r²SCAN+rVV10 predicts that Ca₃GeO(110) [Imma] on InGaO₃(0001) [P6₃/mmc] has a work of separation of 3.21 J/m^2, a minimum distance across the interface d_min of 2.22 Å and an interface dipole Δ of -1.27 eV.
r²SCAN+rVV10 predicts that MgGeP₂(100) [I-42d] on CaCN₂(01-12) [R-3m] has a work of separation of 0.41 J/m^2, a minimum distance across the interface d_min of 1.81 Å and an interface dipole Δ of 1.92 eV.
r²SCAN+rVV10 predicts that SrCO₃(101) [Pnma] on ZrO₂(001) [P4₂/nmc] has a work of separation of 0.898 J/m^2, a minimum distance across the interface d_min of 2.33 Å and an interface dipole Δ of -1.61 eV.
r²SCAN+rVV10 predicts that Im-3m Li(100) on Pnma ZrGe(010) has a work of separation of 1.77 J/m^2, a minimum distance across the interface d_min of 2.44 Å and a work function of the film minus that of the substrate of -0.570 eV.
r²SCAN+rVV10 predicts that AgInSe₂(103) [I-42d] on MgGeAs₂(100) [I-42d] has a work of separation of 1.00 J/m^2, a minimum distance across the interface d_min of 2.41 Å and an interface dipole Δ of 1.41 eV.
r²SCAN+rVV10 gives Cmcm BaPd(010) on Pnma SrIn2O4(001) (remark: this method failed a lab check: work of separation) a work of separation of 1.11 J/m^2.
r²SCAN+rVV10 predicts that Ca(111) [Fm-3m] on Bi₂O₂S(021) [Pnnm] (remark: this method failed a lab check: work of separation) has a work of separation of 5.45 J/m^2.
r²SCAN+rVV10 predicts that Cd(0001) on Li2CO3(001) (zabuyelite structure) (remark: this method failed a lab check: a work of adhesion's change between two substrates) has a work of separation of 0.33 J/m^2, an adhesion energy W_ad (capped at twice the metal's surface energy) of 0.33 J/m^2 and a θ_c of 107 deg.
r²SCAN+rVV10 predicts that YB₆(111) [Pm-3m] on NbP(101) [I4₁md] has a work of separation of 1.96 J/m^2, a minimum distance across the interface d_min of 1.90 Å and a work function of the film minus that of the substrate of -0.44 eV.
r²SCAN+rVV10 predicts that MoTe₂(0001) [P6₃/mmc] on BaBiO₃(001) [C2/m] has a work of separation of 0.287 J/m^2, a minimum distance across the interface d_min of 3.50 Å and an interface dipole Δ of 0.578 eV.
r²SCAN+rVV10 predicts that WC(10-10) [P-6m2] on SrTiO₃(110) [Pm-3m] (remark: this method failed a lab check: work of separation) has a work of separation of 1.20 J/m^2.
r²SCAN+rVV10 gives Ba₃P₂O₈(01-15) [R-3m] on ZnAl₂Se₄(100) [I-4] a work of separation of 0.28 J/m^2, a minimum distance across the interface d_min of 3.10 Å and an interface dipole Δ of 0.31 eV.
r²SCAN+rVV10 gives TaIr₃(110) [Pm-3m] on Sb(0001) [R-3m] a work of separation of 3.25 J/m^2, a minimum distance across the interface d_min of 2.68 Å and a work function of the film minus that of the substrate of 0.409 eV.
r²SCAN+rVV10 predicts that Fm-3m CoSi2(110) on Fm-3m Cu(100), fit 3 has a work of separation of 3.33 J/m^2, a minimum distance across the interface d_min of 2.28 Å and a work function of the film minus that of the substrate of 0.524 eV.
r²SCAN+rVV10 gives CsAu(110) [Pm-3m] on GaSb(110) [F-43m] a work of separation of 0.497 J/m^2, a minimum distance across the interface d_min of 2.59 Å and an interface dipole Δ of -2.31 eV.
r²SCAN+rVV10 predicts that P42/mnm TiO2(110) on P63/mmc InGaO3(0001) has a work of separation of 0.561 J/m^2, a minimum distance across the interface d_min of 1.86 Å and an interface dipole Δ of 0.704 eV.
r²SCAN+rVV10 predicts that TaC(100) [Fm-3m] on IrO₂(110) [P4₂/mnm] has a work of separation of 2.92 J/m^2, a minimum distance across the interface d_min of 1.97 Å and a work function of the film minus that of the substrate of -2.38 eV.
r²SCAN+rVV10 predicts that V₂O₅(001) [P2₁/m] on TlF(001) [Pbcm] has a work of separation of 0.238 J/m^2, a minimum distance across the interface d_min of 2.81 Å and an interface dipole Δ of 1.36 eV.
r²SCAN+rVV10 gives BaMoO₃(110) [Pm-3m] on Lu₂Sn₂O₇(110) [Fd-3m] (remark: this method failed a lab check: work of separation) a work of separation of 1.83 J/m^2.
r²SCAN+rVV10 gives HfN(100) [Fm-3m] on Nb₃Au(100) [Pm-3n] a work of separation of 2.96 J/m^2, a minimum distance across the interface d_min of 2.11 Å and a work function of the film minus that of the substrate of -1.70 eV.
r²SCAN+rVV10 gives R-3m Bi4Se3(0001) on Pbam Ca2SnO4(010) (remark: this method failed a lab check: work of separation) a work of separation of 0.50 J/m^2.
r²SCAN+rVV10 gives Rb₂TeCl₆(111) [Fm-3m] on YPO₄(100) [I4₁/amd] a work of separation of 0.63 J/m^2, a minimum distance across the interface d_min of 2.75 Å and an interface dipole Δ of -1.57 eV.
r²SCAN+rVV10 predicts that Co(110) [Fm-3m] on PbSe(110) [Fm-3m] (remark: this method failed a lab check: work of separation) has a work of separation of 1.81 J/m^2.
r²SCAN+rVV10 predicts that Pd(111) [Fm-3m] on V₂AlC(0001) [P6₃/mmc] has a work of separation of 5.41 J/m^2, a minimum distance across the interface d_min of 2.30 Å and a work function of the film minus that of the substrate of 0.41 eV.
r²SCAN+rVV10 gives Fm-3m TiN(100) on R-3m RbYS2(10-14) (remark: this method failed a lab check: work of separation) a work of separation of 0.716 J/m^2.
r²SCAN+rVV10 gives Fd-3m Si(100) on I4/mcm Ba3TiS5(001) a work of separation of 1.15 J/m^2, a minimum distance across the interface d_min of 2.25 Å and an interface dipole Δ of 0.114 eV.
r²SCAN+rVV10 gives In(101) [I4/mmm] on KAuO₂(011) [Pmmm] (remark: this method failed a lab check: work of separation) a work of separation of 0.60 J/m^2.
r²SCAN+rVV10 predicts that F-43m AlAs(100) on Cmce LaOS(201), fit 2 has a work of separation of 1.63 J/m^2, a minimum distance across the interface d_min of 1.75 Å and an interface dipole Δ of 2.11 eV.
r²SCAN+rVV10 gives P4/mbm Hf3Ge2(110) on Fm-3m PbS(110) (remark: this method failed a lab check: work of separation) a work of separation of 2.18 J/m^2.
r²SCAN+rVV10 predicts that Cu(001) on top of ζ-Fe2N-type Mo₂C(111) has a work of separation of 3.38 J/m^2, an adhesion energy W_ad (capped at twice the metal's surface energy) of 3.38 J/m^2, a θ_c of 47.7 deg and a metal–substrate distance of 1.14 Å. Measurements on Cu on Mo2C find a work of adhesion of 2.5 J/m² (1373 K, liquid metal, nonreactive, contact angle).
r²SCAN+rVV10 predicts that Ba₂SnO₄(001) [I4/mmm] on ZrSiO₄(110) [I4₁/amd] has a work of separation of 0.668 J/m^2, a minimum distance across the interface d_min of 1.87 Å and an interface dipole Δ of -3.00 eV.
r²SCAN+rVV10 predicts that F-43m BP(110) on Pnma SnS(100) has a work of separation of 1.02 J/m^2, a minimum distance across the interface d_min of 1.92 Å and an interface dipole Δ of 1.27 eV.